Zr3Co2RuGa3 (P-62m) was studied in r²SCAN, where its main component Vzz of the EFG tensor at Zr equals 1.28 ×10²¹ V/m², its Zr-site field-gradient asymmetry parameter equals 0.22, its absolute value of eQV_zz/h at the zirconium nucleus equals 5.43 MHz, its highest Zr NQR frequency equals 1.61 MHz, its main component Vzz of the EFG tensor at Co equals 8.31 ×10²¹ V/m² and its Co-site field-gradient asymmetry parameter equals 0.00.
CsTl2NbO4 (Pmn21) was studied in r²SCAN+rVV10, where its main component Vzz of the EFG tensor at Nb equals 4.15 ×10²¹ V/m², its Nb-site field-gradient asymmetry parameter equals 0.45, its absolute value of eQV_zz/h at the niobium nucleus equals 32.1 MHz and its highest Nb NQR frequency equals 5.27 MHz.
MgWF6 (R-3) was studied in r²SCAN+U, where its main component Vzz of the EFG tensor at F equals 10.0 ×10²¹ V/m² and its F-site field-gradient asymmetry parameter equals 0.22.
BaPd2Si2 (C2/c) was studied in r²SCAN, where its main component Vzz of the EFG tensor at Ba equals 3.83 ×10²¹ V/m², its Ba-site field-gradient asymmetry parameter equals 0.71, its absolute value of eQV_zz/h at the barium nucleus equals 21.9 MHz, its highest Ba NQR frequency equals 11.8 MHz, its main component Vzz of the EFG tensor at Pd equals 6.58 ×10²¹ V/m² and its Pd-site field-gradient asymmetry parameter equals 0.97.
Within r²SCAN, BaAg3Cd2 (P6/mmm) is found to have a main component Vzz of the EFG tensor at Ba of 7.09 ×10²¹ V/m², a Ba-site field-gradient asymmetry parameter of 0.00, an absolute value of eQV_zz/h at the barium nucleus of 40.5 MHz, a highest Ba NQR frequency of 20.2 MHz, a main component Vzz of the EFG tensor at Ag of 8.48 ×10²¹ V/m² and an Ag-site field-gradient asymmetry parameter of 0.09.
TiPS (Immm) was studied in r²SCAN, where its main component Vzz of the EFG tensor at S equals -0.21 ×10²¹ V/m², its S-site field-gradient asymmetry parameter equals 0.47, its absolute value of eQV_zz/h at the sulfur nucleus equals 0.346 MHz and its highest S NQR frequency equals 0.179 MHz.
Within r²SCAN, Y2Pt2Al (C2/c) is found to have a main component Vzz of the EFG tensor at Y of 5.42 ×10²¹ V/m², an Y-site field-gradient asymmetry parameter of 0.71, a main component Vzz of the EFG tensor at Al of -1.64 ×10²¹ V/m², an Al-site field-gradient asymmetry parameter of 0.36, an absolute value of eQV_zz/h at the aluminum nucleus of 5.83 MHz and a highest Al NQR frequency of 1.71 MHz.
TlTcCl4 (P-1) was studied in r²SCAN+rVV10, where its main component Vzz of the EFG tensor at Tl equals 5.09 ×10²¹ V/m², its Tl-site field-gradient asymmetry parameter equals 0.31, its main component Vzz of the EFG tensor at Tc equals 22.3 ×10²¹ V/m², its Tc-site field-gradient asymmetry parameter equals 0.11, its absolute value of eQV_zz/h at the technetium nucleus equals 69.6 MHz and its highest Tc NQR frequency equals 11.6 MHz.
Within r²SCAN, Sc4Al3 (P6/mmm) is found to have a main component Vzz of the EFG tensor at Al of 1.37 ×10²¹ V/m², an Al-site field-gradient asymmetry parameter of 0.03, an absolute value of eQV_zz/h at the aluminum nucleus of 4.85 MHz and a highest Al NQR frequency of 1.46 MHz.
Within r²SCAN, MnNi5 (Amm2) is found to have a main component Vzz of the EFG tensor at Mn of 0.54 ×10²¹ V/m², a Mn-site field-gradient asymmetry parameter of 0.09, an absolute value of eQV_zz/h at the manganese nucleus of 4.34 MHz and a highest Mn NQR frequency of 1.30 MHz.
Within r²SCAN+rVV10, HfTe4Br6 (P-1) is found to have a main component Vzz of the EFG tensor at Hf of -7.15 ×10²¹ V/m², a Hf-site field-gradient asymmetry parameter of 0.10, an absolute value of eQV_zz/h at the hafnium nucleus of 582 MHz and a highest Hf NQR frequency of 125 MHz.
SrCa6Sn3N2 (Cmmm) was studied in r²SCAN, where its main component Vzz of the EFG tensor at Sr equals -9.40 ×10²¹ V/m², its Sr-site field-gradient asymmetry parameter equals 0.04, its absolute value of eQV_zz/h at the strontium nucleus equals 69.3 MHz, its highest Sr NQR frequency equals 11.6 MHz, its main component Vzz of the EFG tensor at N equals -1.36 ×10²¹ V/m² and its N-site field-gradient asymmetry parameter equals 0.91.
C24H24Cl6Sb (P-1) was studied in r²SCAN+rVV10, where its main component Vzz of the EFG tensor at Sb equals 1.43 ×10²¹ V/m², its Sb-site field-gradient asymmetry parameter equals 1, its absolute value of eQV_zz/h at the antimony nucleus equals 18.8 MHz and its highest Sb NQR frequency equals 4.97 MHz.
Within r²SCAN+rVV10, ThSnI6 (P-31c) is found to have a main component Vzz of the EFG tensor at I of 24.8 ×10²¹ V/m², an I-site field-gradient asymmetry parameter of 0.44, an absolute value of eQV_zz/h at the iodine nucleus of 412 MHz and a highest I NQR frequency of 119 MHz.
Mg4Rh3Ag (I4/mmm) was studied in r²SCAN, where its main component Vzz of the EFG tensor at Mg equals -0.40 ×10²¹ V/m², its Mg-site field-gradient asymmetry parameter equals 0.43, its absolute value of eQV_zz/h at the magnesium nucleus equals 1.90 MHz, its highest Mg NQR frequency equals 0.552 MHz, its main component Vzz of the EFG tensor at Ag equals -1.15 ×10²¹ V/m² and its Ag-site field-gradient asymmetry parameter equals 0.00.
Rb2LiRhF6 (Fm-3m) was studied in r²SCAN, where its main component Vzz of the EFG tensor at Rb equals 0.00 ×10²¹ V/m², its main component Vzz of the EFG tensor at Li equals 0.00 ×10²¹ V/m², its main component Vzz of the EFG tensor at Rh equals 0.00 ×10²¹ V/m², its main component Vzz of the EFG tensor at F equals 15.5 ×10²¹ V/m² and its F-site field-gradient asymmetry parameter equals 0.00.
CaY3Pt4 (Pm) was studied in r²SCAN, where its main component Vzz of the EFG tensor at Ca equals -1.28 ×10²¹ V/m², its Ca-site field-gradient asymmetry parameter equals 0.49, its absolute value of eQV_zz/h at the calcium nucleus equals 1.27 MHz and its highest Ca NQR frequency equals 0.265 MHz.
TaRuGa (P-62m) was studied in r²SCAN, where its main component Vzz of the EFG tensor at Ta equals 8.38 ×10²¹ V/m², its Ta-site field-gradient asymmetry parameter equals 0.41, its absolute value of eQV_zz/h at the tantalum nucleus equals 642 MHz, its highest Ta NQR frequency equals 135 MHz, its main component Vzz of the EFG tensor at Ga equals 7.18 ×10²¹ V/m² and its Ga-site field-gradient asymmetry parameter equals 0.06.
RbPaVO4 (Imma) was studied in r²SCAN+U, where its main component Vzz of the EFG tensor at Rb equals 6.94 ×10²¹ V/m², its Rb-site field-gradient asymmetry parameter equals 0.91, its absolute value of eQV_zz/h at the rubidium nucleus equals 22.4 MHz, its highest Rb NQR frequency equals 12.6 MHz, its main component Vzz of the EFG tensor at V equals 2.07 ×10²¹ V/m² and its V-site field-gradient asymmetry parameter equals 0.88.
Within r²SCAN, Fe3GaN (R-3m) is found to have a main component Vzz of the EFG tensor at Fe of 3.86 ×10²¹ V/m², a Fe-site field-gradient asymmetry parameter of 0.94, a main component Vzz of the EFG tensor at Ga of 1.08 ×10²¹ V/m², a Ga-site field-gradient asymmetry parameter of 0.00, an absolute value of eQV_zz/h at the gallium nucleus of 4.47 MHz and a highest Ga NQR frequency of 2.23 MHz.
Within r²SCAN, CaNi4Sn (F-43m) is found to have a main component Vzz of the EFG tensor at Ca of 0.00 ×10²¹ V/m², a main component Vzz of the EFG tensor at Ni of -3.34 ×10²¹ V/m², a Ni-site field-gradient asymmetry parameter of 0.00, an absolute value of eQV_zz/h at the nickel nucleus of 13.1 MHz, a highest Ni NQR frequency of 6.54 MHz and a main component Vzz of the EFG tensor at Sn of 0.00 ×10²¹ V/m².
Cs3RbAu6S5 (P31m) was studied in r²SCAN+rVV10, where its main component Vzz of the EFG tensor at Cs equals 4.63 ×10²¹ V/m², its Cs-site field-gradient asymmetry parameter equals 0.84, its absolute value of eQV_zz/h at the cesium nucleus equals 0.384 MHz, its highest Cs NQR frequency equals 0.076 MHz, its main component Vzz of the EFG tensor at Rb equals -3.90 ×10²¹ V/m² and its Rb-site field-gradient asymmetry parameter equals 0.00.
C17H13FO4S (P-1) was studied in r²SCAN+rVV10, where its main component Vzz of the EFG tensor at S equals -19.1 ×10²¹ V/m², its S-site field-gradient asymmetry parameter equals 0.25, its absolute value of eQV_zz/h at the sulfur nucleus equals 32.0 MHz, its highest S NQR frequency equals 16.2 MHz, its main component Vzz of the EFG tensor at F equals 27.0 ×10²¹ V/m² and its F-site field-gradient asymmetry parameter equals 0.17.
Within r²SCAN+rVV10, Sr6PtAs2N (P21/c) is found to have a main component Vzz of the EFG tensor at As of -4.08 ×10²¹ V/m², an As-site field-gradient asymmetry parameter of 0.91, an absolute value of eQV_zz/h at the arsenic nucleus of 30.7 MHz, a highest As NQR frequency of 17.3 MHz, a main component Vzz of the EFG tensor at N of -1.39 ×10²¹ V/m² and a N-site field-gradient asymmetry parameter of 0.85.
Within r²SCAN+rVV10, Ag2HgSnTe4 (I-42m) is found to have a main component Vzz of the EFG tensor at Ag of -1.59 ×10²¹ V/m², an Ag-site field-gradient asymmetry parameter of 0.00, a main component Vzz of the EFG tensor at Sn of 0.11 ×10²¹ V/m², a Sn-site field-gradient asymmetry parameter of 0.00, a main component Vzz of the EFG tensor at Te of 39.6 ×10²¹ V/m² and a Te-site field-gradient asymmetry parameter of 0.72.
Within r²SCAN+U+rVV10, Fe2(TeO3)Cl2 (P21/m) is found to have a main component Vzz of the EFG tensor at Te of -44.1 ×10²¹ V/m² and a Te-site field-gradient asymmetry parameter of 0.11.
Within r²SCAN, PrOs2B2 (Fddd) is found to have a main component Vzz of the EFG tensor at B of -1.30 ×10²¹ V/m², a B-site field-gradient asymmetry parameter of 0.71, an absolute value of eQV_zz/h at the boron nucleus of 1.27 MHz and a highest B NQR frequency of 0.687 MHz.
SrCa2Ni2 (C2/c) was studied in r²SCAN, where its main component Vzz of the EFG tensor at Sr equals -6.44 ×10²¹ V/m², its Sr-site field-gradient asymmetry parameter equals 0.76, its absolute value of eQV_zz/h at the strontium nucleus equals 47.5 MHz, its highest Sr NQR frequency equals 7.53 MHz, its main component Vzz of the EFG tensor at Ca equals 2.47 ×10²¹ V/m² and its Ca-site field-gradient asymmetry parameter equals 0.85.
Within r²SCAN+U+rVV10, NiTeF2 (R-3m) is found to have a main component Vzz of the EFG tensor at F of -5.23 ×10²¹ V/m² and a F-site field-gradient asymmetry parameter of 0.00.
Zr2FeRh (P4/mmm) was studied in r²SCAN, where its main component Vzz of the EFG tensor at Zr equals -0.58 ×10²¹ V/m², its Zr-site field-gradient asymmetry parameter equals 0.00, its absolute value of eQV_zz/h at the zirconium nucleus equals 2.49 MHz, its highest Zr NQR frequency equals 0.746 MHz, its main component Vzz of the EFG tensor at Fe equals 1.63 ×10²¹ V/m² and its Fe-site field-gradient asymmetry parameter equals 0.00.
La6SbP3S2 (C2/m) was studied in r²SCAN+rVV10, where its main component Vzz of the EFG tensor at Sb equals 1.60 ×10²¹ V/m², its Sb-site field-gradient asymmetry parameter equals 0.95, its absolute value of eQV_zz/h at the antimony nucleus equals 21.0 MHz, its highest Sb NQR frequency equals 5.61 MHz, its main component Vzz of the EFG tensor at S equals 0.41 ×10²¹ V/m² and its S-site field-gradient asymmetry parameter equals 0.94.
C2H2CdIN3S (Pbcn) was studied in r²SCAN+rVV10, where its main component Vzz of the EFG tensor at I equals -21.6 ×10²¹ V/m², its I-site field-gradient asymmetry parameter equals 0.59, its absolute value of eQV_zz/h at the iodine nucleus equals 359 MHz and its highest I NQR frequency equals 102 MHz.